rhombohedral bismuth selenide by r²SCAN0 → elastic stiffness constant C33 23.1 GPa, elastic stiffness constant C44 7.9 GPa, elastic stiffness constant C66 29.4 GPa
PbFeO(BO3) in Pnma by LDA → elastic stiffness constant C33 213 GPa, elastic stiffness constant C44 101 GPa, elastic stiffness constant C66 64.9 GPa
GdB6 in Pm-3m by LDA → elastic stiffness constant C33 501 GPa, elastic stiffness constant C44 54.0 GPa, elastic stiffness constant C66 54.0 GPa [observed: C44 42 GPa (single crystal, 200 K, ultrasonic)]
B4P2AsSb in #160 by PBEsol → elastic stiffness constant C33 348.7 GPa, elastic stiffness constant C44 111.8 GPa, isotropic Poisson ratio (VRH) 0.159, Vickers hardness (empirical model) 18.76 GPa, longitudinal wave speed cL in a polycrystal 8.153 km/s, transverse acoustic velocity vT in polycrystalline form 5.193 km/s